First-principles data

Within r²SCAN, Au2AgInSb in P3m1, no. 156 is found to have a volume of the unit cell (Z = 1) of 112.7 Å³.
VCo2NiSi2 in P21/m, no. 11 was studied in SCAN, where its volume of the unit cell (Z = 2) equals 133.8 Å³.
CrAuAg in Cmcm, no. 63 was studied in GGA-PBE, where its volume of the unit cell (Z = 8) equals 409.9 Å³.
octalithium silicate (Li8SiO6) in P63cm, no. 185 was studied in rigid-ion Morse (force field), where its volume of the unit cell equals 277.6 Å³ and its number of atoms in the cell equals 30.
Within GGA-PBEsol, BaSr2Al3Ge3H3 in R3, no. 146 is found to have a volume of the unit cell (hexagonal axes) of 699.0 Å³ and a number of formula units Z of 3.
Within r²SCAN, Ag2ZnGa3 in C2/m, no. 12 is found to have a volume of the unit cell of 401.5 Å³ and a number of formula units Z of 4.
Within GGA-PBE, LiRhGa2 in Fm-3m is found to have a volume of the unit cell of 224.5 Å³ and a number of formula units Z of 4.
Within r²SCAN, CsAu(SeO4)2 in C2/m is found to have a volume of the unit cell (24 atoms) of 410.2 Å³.
Within PET-OMAD-S (machine-learned potential), Al2In2PAs3 in Pmm2, no. 25 is found to have a volume of the unit cell (8 atoms) of 197.6 Å³ and a volume per atom of 24.70 Å³.
Within PET-MAD-S 1.6 (machine-learned potential), MgZn3S4 in P-43m, no. 215 is found to have a volume of the unit cell of 162.5 Å³ and a number of atoms in the cell of 8.
CaPt3S4 in Pm-3n was studied in r²SCAN+rVV10, where its volume of the unit cell equals 288.5 Å³, its number of atoms in the cell equals 16 and its volume per atom equals 18.03 Å³.
Within r²SCAN+rVV10, MgZnGe in Pnma, no. 62 is found to have a volume of the unit cell of 209.3 Å³ and a number of atoms in the cell of 12.
Ba3SrCa4Sn4 in Pm, no. 6 was studied in PET-OMat-S (machine-learned potential), where its volume of the unit cell equals 453.0 Å³, its number of formula units Z equals 1 and its volume per atom equals 37.75 Å³.
Within PW91, GeBiSbS4 in I-4m2, no. 119 is found to have a volume of the unit cell of 351.8 Å³, a number of atoms in the cell of 14 and a volume per atom of 25.13 Å³.
Within GGA-PBEsol, Mn2PtPdNi2 in P4/mmm, no. 123 is found to have a volume of the unit cell (6 atoms) of 77.52 Å³ and a volume per atom of 12.92 Å³.
Within HSE06+D3, HgGa4As4S in Cm, no. 8 is found to have a volume of the unit cell of 450.6 Å³, a number of atoms in the cell of 20 and a volume per atom of 22.53 Å³.